Calculated properties

Compound	Space group	Functional	Volume [A^3/atom]
trigonal Mg$_{5}$ZnS$_{4}$Te$_{2}$	P3m1	HSE06 hybrid DFT	25.4